Benchmark for brookite TiO2 (Pbca)

Heat capacity at 300 K
- calculated, DFT (r2SCAN): 56.1 J/(K mol TiO2)
- experiment: 53.7 J/(mol K) (heat capacity, brookite, 292 to 322 K)

Thermal expansion at 300 K
- calculated, DFT (r2SCAN): 6.1 10⁻⁶/K
- experiment: 11 10⁻⁶/K (brookite, polycrystal)

Formation energy
- calculated, hybrid DFT (HSE06): -3.194 eV/atom
- calculated, DFT (LDA): -3.404 eV/atom
- calculated, DFT-PBEsol: -3.15 eV/atom
- calculated, DFT (r2SCAN): -3.322 eV/atom
- calculated, r2SCANh: -3.362 eV/atom
- calculated, r2SCAN+U: -3.297 eV/atom
- calculated, DFT-PBE: -3.045 eV/atom
- calculated, MACE-MPA-0 (machine-learned potential): -3.194 eV/atom
- calculated, r2SCAN+rVV10: -3.376 eV/atom
- calculated, SevenNet-l3i5 (machine-learned potential): -3.033 eV/atom
- calculated, SevenNet-0 (machine-learned potential): -3.078 eV/atom
- calculated, HSE06+D3: -3.192 eV/atom
- experiment: -941.8 kJ/mol, or -3.254 eV/atom (formation enthalpy, brookite, 298 K)

Density
- calculated, hybrid DFT (HSE06): 4.16 g/cm³
- calculated, DFT-PBE: 4.017 g/cm³
- calculated, r2SCAN+U: 4.1 g/cm³
- calculated, DFT-PBEsol: 4.145 g/cm³
- calculated, HSE06+D3: 4.25 g/cm³
- calculated, DFT (r2SCAN): 4.12 g/cm³
- calculated, r2SCANh: 4.16 g/cm³
- calculated, r2SCAN+rVV10: 4.15 g/cm³
- experiment: 4130 kg/m³, or 4.13 g/cm³ (brookite)
- experiment: 4.14 g/cm³ (brookite)
- experiment: 4.17 g/cm³ (brookite, given as relative density)
- experiment: 4 g/cm³ (brookite, arkansite variety, rounded value)

Static dielectric constant
- calculated, DFT-PBEsol: 64.34
- calculated, DFT (r2SCAN): 61.52
- calculated, hybrid DFT (HSE06): 60.7
- calculated, r2SCAN+D3(BJ)-ATM: 59.18
- calculated, r2SCANh: 58.4
- experiment: 80 (brookite, natural mineral sample)
- experiment: 78 (brookite, 298 K, at 1 MHz)

Band gap
- calculated, vdW-DF3-opt1: 2.35 eV
- calculated, revPBE: 2.40 eV
- calculated, hybrid DFT (HSE06): 3.86 eV
- calculated, vdW-DF-C09: 2.31 eV
- calculated, DD-RSH-CAM: 4.68 eV
- calculated, DFT (r2SCAN): 2.73 eV
- calculated, DFT (LDA): 2.21 eV
- calculated, WC: 2.28 eV
- calculated, mBJ: 3.26 eV
- calculated, DFT-PBEsol: 2.31 eV
- calculated, HSE12s: 4.20 eV
- calculated, GW (G0W0@r2SCAN): 3.91 eV
- calculated, DFT-PBE: 2.34 eV
- calculated, PBE0: 4.59 eV
- experiment: 3.2 eV (brookite, direct)